Calculated properties

r2SCAN predicts that Pd$_{6}$MnMg (space group I4mm) has an energy above hull of 2 meV/atom, a cohesive energy of 4.11 eV/atom, a states at Fermi level of 0.79 per eV per atom, an unenhanced Sommerfeld coefficient of 14.96 mJ/(mol K²) and a density of 9.90 g/cm³.

r2SCAN gives Ga$_{2}$Pt$_{8}$Fe (space group C2/m) an energy above hull of 87 meV/atom, a cohesive energy of 5.42 eV/atom, a states at Fermi level of 0.72 per eV per atom, an unenhanced Sommerfeld coefficient of 18.6 mJ/(mol K²), a density of 17.75 g/cm³ and a formation energy with spin-orbit coupling of -0.327 eV/atom.

r2SCAN predicts that ZnAgSc$_{2}$ (space group Fm$\bar{3}$m) has an energy above hull of 13 meV/atom, a cohesive energy of 3.42 eV/atom, a states at Fermi level of 0.71 per eV per atom, an unenhanced Sommerfeld coefficient of 6.68 mJ/(mol K²) and a density of 5.67 g/cm³.

r2SCAN gives Co$_{2}$Sc$_{5}$As (space group I4/mcm) an energy above hull of 64 meV/atom, a cohesive energy of 4.56 eV/atom, a states at Fermi level of 0.82 per eV per atom, an unenhanced Sommerfeld coefficient of 15.44 mJ/(mol K²) and a density of 4.62 g/cm³.